{"formula": "tetragonal Rb2TaSI5", "sg": "I4mm", "xc": "PBEsol", "conventional cell volume (18 atoms) [Å³]": 689.6}